1. Au4 Sc1 Sr1 Zn2 (space group R-3m, #166): r2SCAN formation energy relative to the convex hull 102 meV/atom, atomisation energy per atom 3.38 eV/atom, Fermi-level density of states 0.44 per eV per atom, bare linear specific-heat coefficient γ_b 8.32 mJ/(mol K²), D_calc 10.69 g/cc, E_form (SOC) -0.591 eV/atom
2. Au1 In1 Nd1 (space group P-62m, #189): r2SCAN (remark: 4f levels left out) formation energy relative to the convex hull 0.0 meV/atom, Fermi-level density of states 0.44 per eV per atom, bare linear specific-heat coefficient γ_b 3.12 mJ/(mol K²), D_calc 10.38 g/cc, E_form (SOC) -0.857 eV/atom
3. As4 Hf1 Ni4 Zr2 (space group Pm, #6): r2SCAN formation energy relative to the convex hull 32 meV/atom, atomisation energy per atom 5.18 eV/atom, Fermi-level density of states 0.18 per eV per atom, bare linear specific-heat coefficient γ_b 4.7 mJ/(mol K²), D_calc 8.44 g/cc, E_form (SOC) -0.831 eV/atom
4. AuGe2Se2 (space group C2/m): r²SCAN+rVV10 formation energy relative to the convex hull 65 meV/atom, atomisation energy per atom 3.60 eV/atom, Fermi-level density of states 0.23 per eV per atom, bare linear specific-heat coefficient γ_b 2.65 mJ/(mol K²), D_calc 7.28 g/cc, E_form (SOC) -0.129 eV/atom
5. Sc3 Se2 Si1 (space group Immm, #71): r2SCAN formation energy relative to the convex hull 0.0 meV/atom, atomisation energy per atom 5.18 eV/atom, Fermi-level density of states 0.32 per eV per atom, bare linear specific-heat coefficient γ_b 4.50 mJ/(mol K²), D_calc 4.33 g/cc
6. C1 Si2 Y6 (space group P21/c, #14): r2SCAN formation energy relative to the convex hull 16 meV/atom, atomisation energy per atom 5.22 eV/atom, Fermi-level density of states 0.61 per eV per atom, bare linear specific-heat coefficient γ_b 13.05 mJ/(mol K²), D_calc 4.42 g/cc
7. Co3 Ir3 Nb2 (space group Pm, #6): r2SCAN formation energy relative to the convex hull 14 meV/atom, atomisation energy per atom 6.43 eV/atom, Fermi-level density of states 0.47 per eV per atom, bare linear specific-heat coefficient γ_b 8.96 mJ/(mol K²), D_calc 14.22 g/cc, E_form (SOC) -0.381 eV/atom
8. Pd1 Ru1 Zr4 (space group Cmmm, #65): r2SCAN formation energy relative to the convex hull 38 meV/atom, atomisation energy per atom 5.97 eV/atom, Fermi-level density of states 0.73 per eV per atom, bare linear specific-heat coefficient γ_b 10.38 mJ/(mol K²), D_calc 8.11 g/cc
9. C2 Ir1 U2 (space group I4/mmm, #139): r2SCAN formation energy relative to the convex hull 0.0 meV/atom, atomisation energy per atom 7.12 eV/atom, Fermi-level density of states 0.67 per eV per atom, bare linear specific-heat coefficient γ_b 7.90 mJ/(mol K²), D_calc 15.04 g/cc, E_form (SOC) -0.531 eV/atom
10. Cr4 Ge1 Se8 (space group R-3m, #166): r2SCAN formation energy relative to the convex hull 88 meV/atom, atomisation energy per atom 3.55 eV/atom, Fermi-level density of states 0.43 per eV per atom, bare linear specific-heat coefficient γ_b 13.1 mJ/(mol K²), D_calc 5.30 g/cc
11. Ni1 Y1 Zn11 (space group C2/m, #12): r2SCAN formation energy relative to the convex hull 21 meV/atom, atomisation energy per atom 2.17 eV/atom, Fermi-level density of states 0.37 per eV per atom, bare linear specific-heat coefficient γ_b 11.3 mJ/(mol K²), D_calc 7.52 g/cc
12. Ir3 W1 Y2 (space group P63/mmc, #194): r2SCAN formation energy relative to the convex hull 0.0 meV/atom, atomisation energy per atom 7.01 eV/atom, Fermi-level density of states 0.81 per eV per atom, bare linear specific-heat coefficient γ_b 11.40 mJ/(mol K²), D_calc 14.21 g/cc, E_form (SOC) -0.752 eV/atom
13. Mg2CuSi (space group Amm2): r2SCAN formation energy relative to the convex hull 143 meV/atom, atomisation energy per atom 3.08 eV/atom, Fermi-level density of states 0.29 per eV per atom, bare linear specific-heat coefficient γ_b 2.76 mJ/(mol K²), D_calc 3.46 g/cc
14. Sr3AuAl3Ge2 (space group P-62m): r2SCAN formation energy relative to the convex hull 62 meV/atom, atomisation energy per atom 3.60 eV/atom, Fermi-level density of states 0.17 per eV per atom, bare linear specific-heat coefficient γ_b 3.69 mJ/(mol K²), D_calc 5.41 g/cc, E_form (SOC) -0.570 eV/atom
15. Co4 Ga1 Zr1 (space group F-43m, #216): r2SCAN formation energy relative to the convex hull 91 meV/atom, atomisation energy per atom 4.77 eV/atom, Fermi-level density of states 1.41 per eV per atom, bare linear specific-heat coefficient γ_b 19.92 mJ/(mol K²), D_calc 8.35 g/cc
16. Au6 Bi2 Ca1 (space group P3m1, #156): r2SCAN formation energy relative to the convex hull 28 meV/atom, atomisation energy per atom 3.29 eV/atom, Fermi-level density of states 0.29 per eV per atom, bare linear specific-heat coefficient γ_b 6.21 mJ/(mol K²), D_calc 14.14 g/cc, E_form (SOC) -0.258 eV/atom
17. Mn1 Nb1 Rh1 Se4 (space group Cm, #8): r2SCAN formation energy relative to the convex hull 84 meV/atom, atomisation energy per atom 4.37 eV/atom, Fermi-level density of states 0.26 per eV per atom, bare linear specific-heat coefficient γ_b 4.34 mJ/(mol K²), D_calc 6.49 g/cc
18. In1 Sc2 Se4 (space group Cmcm, #63): r2SCAN formation energy relative to the convex hull 111 meV/atom, atomisation energy per atom 4.43 eV/atom, Fermi-level density of states 0.29 per eV per atom, bare linear specific-heat coefficient γ_b 4.76 mJ/(mol K²), D_calc 5.19 g/cc
19. Ga4 Mg1 Pt2 Sr1 (space group Amm2, #38): r2SCAN formation energy relative to the convex hull 104 meV/atom, atomisation energy per atom 3.94 eV/atom, Fermi-level density of states 0.31 per eV per atom, bare linear specific-heat coefficient γ_b 5.76 mJ/(mol K²), D_calc 8.59 g/cc, E_form (SOC) -0.652 eV/atom
20. Hf6 In2 Rh1 (space group P-62m, #189): r2SCAN formation energy relative to the convex hull 5 meV/atom, atomisation energy per atom 5.74 eV/atom, Fermi-level density of states 0.96 per eV per atom, bare linear specific-heat coefficient γ_b 20.34 mJ/(mol K²), D_calc 12.2 g/cc, E_form (SOC) -0.368 eV/atom
21. Mo2 S4 Se2 Ti1 (space group P3m1, #156): r²SCAN+rVV10 formation energy relative to the convex hull 106 meV/atom, atomisation energy per atom 4.84 eV/atom, Fermi-level density of states 0.05 per eV per atom, bare linear specific-heat coefficient γ_b 0.99 mJ/(mol K²), D_calc 4.89 g/cc
22. antiperovskite Ni3ZnC: r2SCAN formation energy relative to the convex hull 108 meV/atom, atomisation energy per atom 4.65 eV/atom, Fermi-level density of states 0.89 per eV per atom, bare linear specific-heat coefficient γ_b 10.55 mJ/(mol K²), D_calc 8.10 g/cc
23. In3 Mg8 Ni2 (space group Cmmm, #65): r2SCAN formation energy relative to the convex hull 109 meV/atom, atomisation energy per atom 2.36 eV/atom, Fermi-level density of states 0.37 per eV per atom, bare linear specific-heat coefficient γ_b 11.4 mJ/(mol K²), D_calc 3.97 g/cc
24. Sn2 Ta5 V1 (space group P-4m2, #115): r2SCAN formation energy relative to the convex hull 28 meV/atom, atomisation energy per atom 6.45 eV/atom, Fermi-level density of states 0.89 per eV per atom, bare linear specific-heat coefficient γ_b 16.80 mJ/(mol K²), D_calc 13.66 g/cc, E_form (SOC) -0.080 eV/atom
25. La2IrGa3 (space group Fmmm): r2SCAN formation energy relative to the convex hull 62 meV/atom, atomisation energy per atom 4.69 eV/atom, Fermi-level density of states 0.66 per eV per atom, bare linear specific-heat coefficient γ_b 9.30 mJ/(mol K²), D_calc 8.08 g/cc, E_form (SOC) -0.773 eV/atom
26. CaMgIrGe2 (space group I-4m2): r2SCAN formation energy relative to the convex hull 93 meV/atom, atomisation energy per atom 4.27 eV/atom, Fermi-level density of states 0.57 per eV per atom, bare linear specific-heat coefficient γ_b 6.75 mJ/(mol K²), D_calc 7.06 g/cc, E_form (SOC) -0.533 eV/atom
27. Se1 Te1 Zr1 (space group C2/m, #12): r²SCAN+rVV10 formation energy relative to the convex hull 3 meV/atom, atomisation energy per atom 5.04 eV/atom, Fermi-level density of states 0.04 per eV per atom, bare linear specific-heat coefficient γ_b 0.27 mJ/(mol K²), D_calc 5.77 g/cc, E_form (SOC) -1.307 eV/atom
28. Cu3MnS4 (space group Pmn21): r2SCAN formation energy relative to the convex hull 41 meV/atom, atomisation energy per atom 3.80 eV/atom, Fermi-level density of states 0.42 per eV per atom, bare linear specific-heat coefficient γ_b 7.92 mJ/(mol K²), D_calc 4.22 g/cc
29. Rh3 Si1 (space group I4/mcm, #140): r2SCAN formation energy relative to the convex hull 45 meV/atom, atomisation energy per atom 5.76 eV/atom, Fermi-level density of states 0.80 per eV per atom, bare linear specific-heat coefficient γ_b 7.56 mJ/(mol K²), D_calc 10.49 g/cc
30. CaMnB4 (space group Cmmm): r2SCAN formation energy relative to the convex hull 12 meV/atom, atomisation energy per atom 5.45 eV/atom, Fermi-level density of states 0.12 per eV per atom, bare linear specific-heat coefficient γ_b 1.74 mJ/(mol K²), D_calc 3.96 g/cc
31. SrNi4GeP2 (space group P4/mmm): r2SCAN formation energy relative to the convex hull 78 meV/atom, atomisation energy per atom 4.49 eV/atom, Fermi-level density of states 0.66 per eV per atom, bare linear specific-heat coefficient γ_b 12.32 mJ/(mol K²), D_calc 6.10 g/cc
32. Bi1 Pd2 Sc2 (space group P4/mbm, #127): r2SCAN formation energy relative to the convex hull 91 meV/atom, atomisation energy per atom 4.53 eV/atom, Fermi-level density of states 0.56 per eV per atom, bare linear specific-heat coefficient γ_b 6.55 mJ/(mol K²), D_calc 8.59 g/cc, E_form (SOC) -0.789 eV/atom